SevenNet-l3i5+D3(BJ) (machine-learned potential) run on MgCd2HgSe4 (Cm) finished: cell volume = 452.3 Å³, number of formula units Z = 2, volume per atom = 28.27 Å³